DFT (PBEsol) predicts that HfZrN2 in P4/mmm has an enthalpy of formation of -1.90 eV per atom.
r2SCAN+rVV10 predicts that Ag₂RbSe₄V in I4̄2m has an enthalpy of formation of -0.63 eV per atom.
DFT (r2SCAN) gives AuCaSb in P6₃mc an enthalpy of formation of -0.93 eV per atom.
r2SCAN+D4 predicts that HfI₇TaTe in P2 has an enthalpy of formation of -0.73 eV per atom.
DFT (PBEsol) gives VSb in Cmcm an enthalpy of formation of -0.05 eV per atom.
DFT (r2SCAN) gives AuPt in R3̄m an enthalpy of formation of 0.03 eV per atom.
r2SCAN+D4 predicts that AsH₃ in P2₁3 has an enthalpy of formation of 0.08 eV per atom.
DFT (PBEsol) gives AlNiRuTa in P4mm an enthalpy of formation of -0.45 eV per atom.
hybrid DFT (HSE06) gives HfO₄RbSc in P1̄ an enthalpy of formation of -3.21 eV per atom.
DFT (r2SCAN) predicts that CuO₂Sc in P2/c has an enthalpy of formation of -2.55 eV per atom.
DFT (r2SCAN) predicts that Rb2LiAlF6 in P4/mmm has an enthalpy of formation of -3.44 eV per atom.
DFT (r2SCAN) predicts that KZn(CO3)F in P-6c2 has an enthalpy of formation of -2.01 eV per atom.
r2SCAN+U predicts that K₂O₅V₂ in P4/mmm has an enthalpy of formation of -2.19 eV per atom.
DFT (r2SCAN) predicts that CTaTi in P3m1 has an enthalpy of formation of -0.72 eV per atom.
DFT (r2SCAN) predicts that MnO₇Si₂Sr₂ melilite has an enthalpy of formation of -3.05 eV per atom.
DFT-LDA predicts that As₃BGaIn in Imm2 has an enthalpy of formation of 0.04 eV per atom.
DFT (r2SCAN) predicts that AlLa₂O₆Rh in R3̄ has an enthalpy of formation of -2.98 eV per atom.
r2SCAN+rVV10 gives NaSnI3 in R3c an enthalpy of formation of -0.87 eV per atom.
DFT (r2SCAN) predicts that Co₂I₂O₅Sr₃ in C2/m has an enthalpy of formation of -2.03 eV per atom.
DFT (r2SCAN) gives LiPtTe in P6₃mc an enthalpy of formation of -0.61 eV per atom.
DFT (r2SCAN) predicts that Ba₂H₂PtS in P6̄m2 has an enthalpy of formation of -1.22 eV per atom.
r2SCAN+rVV10 predicts that O₅PbSi₂ in Pmn2₁ has an enthalpy of formation of -2.60 eV per atom.
DFT (r2SCAN) gives LaRu2Ga2B in P4/mmm an enthalpy of formation of -0.68 eV per atom.
r2SCAN+rVV10 gives Br₂PdSe₆ in P1̄ an enthalpy of formation of -0.17 eV per atom.